DFT results

r2SCAN run on Zn6S2SeTe3 (P3m1) finished: unit cell volume (12 atoms) = 293.9 Å³
HSEsol run on MgWCl6 (R-3) finished: unit-cell volume (hexagonal axes) = 525.3 Å³, number of formula units Z = 3